At the hybrid DFT (HSE06) level, the (001) surface plane of Bi1 S2 [C2/m] (outermost layer S, subsurface Bi, S and S, from the bulk band edges) shows a surface electron affinity of 3.8 eV.
According to hybrid DFT (HSE06), the (001) surface plane of C18H10Cl8CuF4N2S2 [P-1] (outermost layer H, subsurface H (out of CH), C (out of CuC2), C (out of CH), N, C, C (out of CCl) and H, from the bulk band edges) has a surface electron affinity of 3.4 eV.
According to hybrid DFT (HSE06), the (111) surface of spinel MgRh2O4 [Fd-3m] (ending in half a plane of Rh over Mg, from the bulk band edges) has a surface electron affinity of 1.3 eV.
At the DFT (r2SCAN) level, the (001) surface plane of As1 Be1 P1 Si1 [I212121] (outermost layer a half-occupied layer of As, subsurface BeSi, from the bulk band edges) shows a surface electron affinity of 4.6 eV.
In the lab, Ba1 O3 Ti1 (phase not stated) shows a surface electron affinity of 3.82 eV (conduction band minimum relative to vacuum). According to DFT (PBEsol), the (001) surface plane of Ba1 O3 Ti1 [C2/c] (film 5.9 angstroms in thickness) has a surface electron affinity of 1.8 eV.
At the DFT (r2SCAN) level, the (100) surface plane of gamma-Sn3N4 (outermost layer a half-occupied layer of Sn, subsurface 2 N, from the bulk band edges) shows a surface electron affinity of 4.7 eV.
At the DFT (LDA) level, the (100) surface plane of In2 Sb4 Sn1 Zn1 [I-42m] (film 12.8 angstroms in thickness) shows a surface electron affinity of 4.5 eV.
According to hybrid DFT (HSE06), the (100) surface of Y2Cu2O5 [Pna21] (ending in half a plane of O over Cu, Y, half a plane of O and O, from the bulk band edges) has a surface electron affinity of 3.0 eV.
According to DFT (PBEsol), the (11-20) surface plane of Al1 As2 B3 P2 [P3m1] (film 8.4 angstroms in thickness) has a surface electron affinity of 4.6 eV.
According to r²SCAN+rVV10, the (010) surface of orthorhombic SiS2 [Ibam] (ending in S over Si, from the bulk band edges) has a surface electron affinity of 3.3 eV.
At the hybrid DFT (HSE06) level, the (100) surface plane of double perovskite Ba2MgMoO6 (outermost layer O, subsurface 2 Ba, from the bulk band edges) shows a surface electron affinity of 1.4 eV.
According to hybrid DFT (HSE06), the (010) surface plane of rankinite (Ca3Si2O7) (outermost layer Ca, subsurface Ca, Ca and 3 O, from the bulk band edges) has a surface electron affinity of -0.1 eV.
At the DFT (r2SCAN) level, the (110) surface plane of O5 P1 Sb1 [C2/c] (outermost layer O, subsurface P, from the bulk band edges) shows a surface electron affinity of 7.5 eV.
At the hybrid DFT (HSE06) level, the (31-1) surface of SbS2 [C2/m] (ending in S over Sb, from the bulk band edges) shows a surface electron affinity of 4.2 eV.
According to r²SCAN+rVV10, the (001) surface of Ba7B4S13 [C2/c] (ending in half a plane of S over S, from the bulk band edges) has a surface electron affinity of 2.8 eV.
According to WC, the (11-20) surface of CsMnVCl6 [P312] (6.3 Å film) has a surface electron affinity of 5.0 eV.